Computed values

Compound & Symmetry & System & Functional & Remark & Result \\
\hline
4H-SiC & - & $\mathrm{B_{Si}}$–$\mathrm{As_{Si}}$ complex & DFT-r2SCAN & - & pairing energy (positive if bound) for $\mathrm{As_{Si}}^{•}$ + $\mathrm{B_{Si}}$′ -> ($\mathrm{As_{Si}}$-$\mathrm{B_{Si}}$)$^{×}$ 0.57 eV \\
rutile GeO$_{2}$ & - & $\mathrm{N_{O}}$–$\mathrm{F_{O}}$ complex & DFT-HSE06 & - & pairing energy (positive if bound) for $\mathrm{F_{O}}^{•}$ + $\mathrm{N_{O}}^{×}$ -> ($\mathrm{F_{O}}$-$\mathrm{N_{O}}$)$^{•}$ 0.17 eV; pairing energy (positive if bound) for $\mathrm{F_{O}}^{•}$ + $\mathrm{N_{O}}$′ -> ($\mathrm{F_{O}}$-$\mathrm{N_{O}}$)$^{×}$ 0.72 eV \\
tetragonal HfSiO$_{4}$ & I4$_{1}$/amd & $\mathrm{V_{Hf}}$–$\mathrm{Si_{Hf}}$ complex & DFT-HSE06 & - & pairing energy (positive if bound) for $\mathrm{Si_{Hf}}^{×}$ + $\mathrm{V_{Hf}}^{×}$ -> ($\mathrm{Si_{Hf}}$-$\mathrm{V_{Hf}}$)$^{×}$ 2.00 eV; pairing energy (positive if bound) for $\mathrm{Si_{Hf}}^{×}$ + $\mathrm{V_{Hf}}$′ -> ($\mathrm{Si_{Hf}}$-$\mathrm{V_{Hf}}$)′ 2.73 eV; pairing energy (positive if bound) for $\mathrm{Si_{Hf}}^{×}$ + $\mathrm{V_{Hf}}$′′ -> ($\mathrm{Si_{Hf}}$-$\mathrm{V_{Hf}}$)′′ 2.80 eV \\
cubic Sc$_{2}$O$_{3}$ & - & $\mathrm{N_{O}}$–$\mathrm{F_{O}}$ complex & DFT-HSE06 & - & pairing energy (positive if bound) for $\mathrm{F_{O}}^{•}$ + $\mathrm{N_{O}}^{••}$ -> ($\mathrm{F_{O}}$-$\mathrm{N_{O}}$)$^{•••}$ -0.33 eV; pairing energy (positive if bound) for $\mathrm{F_{O}}^{•}$ + $\mathrm{N_{O}}^{•}$ -> ($\mathrm{F_{O}}$-$\mathrm{N_{O}}$)$^{••}$ -0.09 eV; pairing energy (positive if bound) for $\mathrm{F_{O}}^{•}$ + $\mathrm{N_{O}}^{×}$ -> ($\mathrm{F_{O}}$-$\mathrm{N_{O}}$)$^{•}$ 0.10 eV; pairing energy (positive if bound) for $\mathrm{F_{O}}^{•}$ + $\mathrm{N_{O}}$′ -> ($\mathrm{F_{O}}$-$\mathrm{N_{O}}$)$^{×}$ 0.34 eV; pairing energy (positive if bound) for $\mathrm{F_{O}}^{×}$ + $\mathrm{N_{O}}$′ -> ($\mathrm{F_{O}}$-$\mathrm{N_{O}}$)′ 0.05 eV; pairing energy (positive if bound) for $\mathrm{F_{O}}$′ + $\mathrm{N_{O}}$′ -> ($\mathrm{F_{O}}$-$\mathrm{N_{O}}$)′′ -0.21 eV \\
α-SnO & P4/nmm & $\mathrm{In_{Sn}}$–$\mathrm{In_{Sn}}$ complex & DFT-HSE06 & - & pairing energy (positive if bound) for E$_{F}$ at the VBM 0.63 eV; pairing energy (positive if bound) for E$_{F}$ at midgap 0.01 eV; pairing energy (positive if bound) for E$_{F}$ at the CBM -0.17 eV; pairing energy (positive if bound) for neutral pair from neutral constituents 0.63 eV \\
β-Ga$_{2}$O$_{3}$ & - & $\mathrm{Si_{Ga}}$–$\mathrm{S_{O}}$ complex & DFT-HSE06 & - & pairing energy (positive if bound) for E$_{F}$ at midgap -0.49 eV; pairing energy (positive if bound) for E$_{F}$ at the CBM -0.49 eV; pairing energy (positive if bound) for neutral pair from neutral constituents -0.49 eV \\
wurtzite GaN & P63mc & Mn on Ga's site next to a vacancy of N & DFT-HSE06 & - & pairing energy (positive if bound) for E$_{F}$ at the VBM -0.65 eV; pairing energy (positive if bound) for E$_{F}$ at midgap 1.26 eV; pairing energy (positive if bound) for E$_{F}$ at the CBM 1.27 eV; pairing energy (positive if bound) for neutral pair from neutral constituents 2.75 eV \\
zinc-blende GaAs & - & $\mathrm{V_{As}}$–$\mathrm{Sn_{Ga}}$ complex & DFT-HSE06 & Sn_Ga–v_As(-1) can rearrange into a lower defect; Sn_Ga–v_As can rearrange into a lower defect; v_As can rearrange into a lower defect & pairing energy (positive if bound) for E$_{F}$ at the CBM 1.43 eV \\
wurtzite AlN & - & $\mathrm{Y_{Al}}$–$\mathrm{O_{N}}$ complex & PBE0 & - & pairing energy (positive if bound) for $\mathrm{O_{N}}^{•}$ + $\mathrm{Y_{Al}}^{×}$ -> ($\mathrm{O_{N}}$-$\mathrm{Y_{Al}}$)$^{•}$ 0.56 eV; pairing energy (positive if bound) for $\mathrm{O_{N}}$′ + $\mathrm{Y_{Al}}^{×}$ -> ($\mathrm{O_{N}}$-$\mathrm{Y_{Al}}$)′ 0.83 eV \\
cubic C & Fd-3m & $\mathrm{Be_{C}}$–$\mathrm{Al_{C}}$ complex & DFT-r2SCAN & - & pairing energy (positive if bound) for $\mathrm{Al_{C}}^{×}$ + $\mathrm{Be_{C}}^{•}$ -> ($\mathrm{Al_{C}}$-$\mathrm{Be_{C}}$)$^{•}$ 4.99 eV; pairing energy (positive if bound) for $\mathrm{Al_{C}}^{×}$ + $\mathrm{Be_{C}}^{×}$ -> ($\mathrm{Al_{C}}$-$\mathrm{Be_{C}}$)$^{×}$ 4.66 eV; pairing energy (positive if bound) for $\mathrm{Al_{C}}$′ + $\mathrm{Be_{C}}^{×}$ -> ($\mathrm{Al_{C}}$-$\mathrm{Be_{C}}$)′ 4.31 eV \\
HfZrO$_{4}$ & Pc & $\mathrm{Y_{Zr}}$–$\mathrm{La_{Hf}}$ complex, an ordered alloy & DFT-HSE06 & - & pairing energy (positive if bound) for E$_{F}$ at midgap -0.09 eV; pairing energy (positive if bound) for E$_{F}$ at the CBM -0.09 eV; pairing energy (positive if bound) for neutral pair from neutral constituents 0.73 eV \\
quartz (SiO$_{2}$) & P3$_{2}$21 & $\mathrm{Ga_{Si}}$–$\mathrm{C_{O}}$ complex & DFT-HSE06 & C_O–Ga_Si can rearrange into a lower defect & pairing energy (positive if bound) for $\mathrm{C_{O}}^{•}$ + $\mathrm{Ga_{Si}}$′ -> ($\mathrm{C_{O}}$-$\mathrm{Ga_{Si}}$)$^{×}$ 2.64 eV; pairing energy (positive if bound) for $\mathrm{C_{O}}^{×}$ + $\mathrm{Ga_{Si}}$′ -> ($\mathrm{C_{O}}$-$\mathrm{Ga_{Si}}$)′ 0.12 eV; pairing energy (positive if bound) for $\mathrm{C_{O}}$′ + $\mathrm{Ga_{Si}}$′ -> ($\mathrm{C_{O}}$-$\mathrm{Ga_{Si}}$)′′ -0.72 eV \\
corundum (Al$_{2}$O$_{3}$) & - & $\mathrm{Ti_{Al}}$–$\mathrm{Si_{Al}}$ complex & DFT-HSE06 & some electrons of Si_Al(-2) may be the host's own & pairing energy (positive if bound) for $\mathrm{Si_{Al}}$′′ + $\mathrm{Ti_{Al}}$′ -> ($\mathrm{Si_{Al}}$-$\mathrm{Ti_{Al}}$)′′′ -0.08 eV \\
zircon (ZrSiO$_{4}$) & - & $\mathrm{V_{O}}$–$\mathrm{V_{O}}$ complex & DFT-r2SCAN & - & pairing energy (positive if bound) for $\mathrm{V_{O}}^{••}$ + $\mathrm{V_{O}}^{••}$ -> ($\mathrm{V_{O}}$-$\mathrm{V_{O}}$)$^{••••}$ 1.02 eV; pairing energy (positive if bound) for $\mathrm{V_{O}}^{×}$ + $\mathrm{V_{O}}^{•}$ -> ($\mathrm{V_{O}}$-$\mathrm{V_{O}}$)$^{•}$ 1.21 eV; pairing energy (positive if bound) for $\mathrm{V_{O}}^{×}$ + $\mathrm{V_{O}}^{×}$ -> ($\mathrm{V_{O}}$-$\mathrm{V_{O}}$)$^{×}$ 0.35 eV; pairing energy (positive if bound) for $\mathrm{V_{O}}$′ + $\mathrm{V_{O}}$′ -> ($\mathrm{V_{O}}$-$\mathrm{V_{O}}$)′′ 0.45 eV; pairing energy (positive if bound) for $\mathrm{V_{O}}$′′ + $\mathrm{V_{O}}$′ -> ($\mathrm{V_{O}}$-$\mathrm{V_{O}}$)′′′ 0.24 eV \\
zinc-blende CdTe & F-43m & Cl on Te's site next to Ga on Cd's site & DFT-HSE06 & - & pairing energy (positive if bound) for $\mathrm{Cl_{Te}}^{•}$ + $\mathrm{Ga_{Cd}}^{•}$ -> ($\mathrm{Cl_{Te}}$-$\mathrm{Ga_{Cd}}$)$^{••}$ -0.37 eV; pairing energy (positive if bound) for $\mathrm{Cl_{Te}}^{•}$ + $\mathrm{Ga_{Cd}}^{•}$ + 2 e⁻ -> ($\mathrm{Cl_{Te}}$-$\mathrm{Ga_{Cd}}$)$^{×}$ 0.69 eV \\
zinc-blende SiGe & F-43m & As on Si's site next to interstitial O, an ordered alloy & DFT-r2SCAN & As_Si–O_i(+1) can rearrange into a lower defect & pairing energy (positive if bound) for $\mathrm{As_{Si}}^{•}$ + $\mathrm{O_{i}}^{×}$ -> ($\mathrm{As_{Si}}$-$\mathrm{O_{i}}$)$^{•}$ 0.10 eV \\
MgO & Fm-3m & Na on Mg's site next to a vacancy of O & PBE0 & - & pairing energy (positive if bound) for $\mathrm{Na_{Mg}}$′ + $\mathrm{V_{O}}^{••}$ -> ($\mathrm{Na_{Mg}}$-$\mathrm{V_{O}}$)$^{•}$ 1.31 eV; pairing energy (positive if bound) for $\mathrm{Na_{Mg}}$′ + $\mathrm{V_{O}}^{•}$ -> ($\mathrm{Na_{Mg}}$-$\mathrm{V_{O}}$)$^{×}$ 0.73 eV; pairing energy (positive if bound) for $\mathrm{Na_{Mg}}$′ + $\mathrm{V_{O}}^{×}$ -> ($\mathrm{Na_{Mg}}$-$\mathrm{V_{O}}$)′ 0.07 eV \\
beta-Si$_{3}$N$_{4}$ & P6$_{3}$/m & $\mathrm{V_{N}}$–$\mathrm{O_{N}}$ complex & DFT-r2SCAN & the host may rearrange around O_N–v_N(-3); the host may rearrange around O_N(-1) & pairing energy (positive if bound) for $\mathrm{O_{N}}$′ + $\mathrm{V_{N}}$′′ -> ($\mathrm{O_{N}}$-$\mathrm{V_{N}}$)′′′ 1.03 eV \\
rutile (TiO$_{2}$) & - & $\mathrm{Nb_{Ti}}$–$\mathrm{Mg_{Ti}}$ complex & DFT-r2SCAN & sensitive to the host's soft mode & pairing energy (positive if bound) for $\mathrm{Mg_{Ti}}$′′ + $\mathrm{Nb_{Ti}}^{•}$ -> ($\mathrm{Mg_{Ti}}$-$\mathrm{Nb_{Ti}}$)′ 0.05 eV \\
2H-MoS$_{2}$ & - & $\mathrm{O_{S}}$–$\mathrm{O_{S}}$ complex & DFT-HSE06 & - & pairing energy (positive if bound) for E$_{F}$ at the VBM 0.23 eV; pairing energy (positive if bound) for E$_{F}$ at midgap 0.23 eV; pairing energy (positive if bound) for E$_{F}$ at the CBM 0.23 eV; pairing energy (positive if bound) for neutral pair from neutral constituents 0.23 eV \\
m-HfO$_{2}$ & - & $\mathrm{Sn_{Hf}}$–$\mathrm{S_{O}}$ complex & DFT-r2SCAN & S_O–Sn_Hf(+8) has rearranged away from the named sites; the host may rearrange around S_O–Sn_Hf(+8); S_O–Sn_Hf(+8) may not be converged; S_O(+8) may not be converged; a level of S_O–Sn_Hf may be missing & pairing energy (positive if bound) for $\mathrm{S_{O}}^{••••••••}$ + $\mathrm{Sn_{Hf}}^{×}$ -> ($\mathrm{S_{O}}$-$\mathrm{Sn_{Hf}}$)$^{••••••••}$ -0.19 eV \\
h-BN & - & $\mathrm{H_{i}}$–$\mathrm{H_{i}}$ complex & DFT-HSE06 & - & pairing energy (positive if bound) for E$_{F}$ at midgap 2.35 eV; pairing energy (positive if bound) for E$_{F}$ at the CBM -0.77 eV; pairing energy (positive if bound) for neutral pair from neutral constituents 4.03 eV \\
rhombohedral LaAlO$_{3}$ & - & $\mathrm{V_{O}}$–$\mathrm{V_{Al}}$ complex & DFT-HSE06 & the host may rearrange around v_Al–v_O(+1); the host may rearrange around v_Al(-1); a level of v_Al–v_O may be missing & pairing energy (positive if bound) for $\mathrm{V_{Al}}$′ + $\mathrm{V_{O}}^{••}$ -> ($\mathrm{V_{Al}}$-$\mathrm{V_{O}}$)$^{•}$ 1.86 eV \\
wurtzite BeO & - & $\mathrm{H_{i}}$–$\mathrm{H_{i}}$ complex & DFT-r2SCAN & - & pairing energy (positive if bound) for $\mathrm{H_{i}}^{•}$ + $\mathrm{H_{i}}^{•}$ -> ($\mathrm{H_{i}}$-$\mathrm{H_{i}}$)$^{••}$ -0.52 eV; pairing energy (positive if bound) for $\mathrm{H_{i}}$′ + $\mathrm{H_{i}}^{•}$ -> ($\mathrm{H_{i}}$-$\mathrm{H_{i}}$)$^{×}$ 2.62 eV; pairing energy (positive if bound) for $\mathrm{H_{i}}$′ + $\mathrm{H_{i}}$′ -> ($\mathrm{H_{i}}$-$\mathrm{H_{i}}$)′′ -0.31 eV \\